Computed values

crystal; space group; method; formation energy per atom [eV atom⁻¹]
MnRhZn; Cm; r2SCAN meta-GGA; -0.4
KSi2P3; C2/c; vdW-DF3-opt2; -0.4